Hf₄Fe₃Rh [Pmmm, No. 47] by WC (remark: other calculations of this phase find no net moment) -> total spin moment 0.80 μB/formula unit
Cr₂TaNbC₄ [P2/m, No. 10] by LDA (remark: another spin order may be lower) -> total spin moment 2.94 μB/formula unit
BaS₃O₉ [P2/c, No. 13] by HSE06 -> total spin moment 0.00 μB/formula unit
Li3FeF6 [Pna21] by r²SCAN+U -> total spin moment 5.0 μB/formula unit
CuOsCa₂O₆ [Fm3̄m, No. 225] by rVV10 (remark: another spin order may be lower) -> total spin moment 2.72 μB/formula unit
MgScReN₄ [R3, No. 146] by r2SCAN -> total spin moment 0.00 μB/formula unit
BaCuBiAs [I4/mmm, No. 139] by r2SCAN -> total spin moment 0.00 μB/formula unit
PtCd2In [P42/mnm] by r²SCAN+rVV10 -> total spin moment 0.00 μB/formula unit